Simulation summary

Crystal & Symmetry & Theory & Result \\
\hline
thallium rhodium telluride (TlRh3Te2) & P6/mmm & r²SCAN & conventional cell volume 124.2 Å³; number of atoms in the cell 6; volume per atom 20.70 Å³ \\
As4TeO7 & P-1 & r²SCAN+D3(BJ) & conventional cell volume (Z = 2) 424.7 Å³ \\
lithium silver hydride (LiAgH2) & Pmn21 & GGA-PBEsol & conventional cell volume 81.25 Å³; number of atoms in the cell 8 \\
Ga2In2TeS3Se2 & P1 & GGA-PBEsol & conventional cell volume (10 atoms) 262.2 Å³ \\
tantalum niobium carbide (TaNbC2) & Imm2 & r²SCAN & conventional cell volume 92.51 Å³; number of formula units Z 2 \\
Ti3AgN & Cmcm & r²SCAN & conventional cell volume 284.6 Å³; number of formula units Z 4 \\
Tl3InP2Bi2 & C2 & r²SCAN & conventional cell volume 530.4 Å³; number of formula units Z 2 \\
barium strontium calcium oxide (Ba3Sr2CaO6) & C2 & GGA-PBEsol & conventional cell volume 437.7 Å³; number of formula units Z 2 \\
tungsten boride (WB4) & Immm & HSE & conventional cell volume 84.58 Å³; number of atoms in the cell 10 \\
vanadium silicide (V5Si) & Cmmm & PET-OMat-S (machine-learned potential) & conventional cell volume 158.2 Å³; number of formula units Z 2; volume per atom 13.19 Å³ \\
Ca-Y-Co compound CaYCo & Cmcm & r²SCAN & conventional cell volume 340.7 Å³; number of atoms in the cell 12; volume per atom 28.39 Å³ \\
PdGe3P4 & I-42m & SG4 & conventional cell volume 314.3 Å³; number of formula units Z 2 \\
Sr2Cd2SiGe & P4mm & WC & conventional cell volume (6 atoms) 151.3 Å³ \\
gallium aluminum phosphide (GaAlP2) & P3m1 & GGA-PBEsol & conventional cell volume 80.99 Å³; number of atoms in the cell 4 \\
Ca5(BO3)3F & Cm & RPBE & conventional cell volume (36 atoms) 484.6 Å³ \\
LaGdI5Br & P1 & r²SCAN+rVV10 & conventional cell volume (8 atoms) 352.7 Å³ \\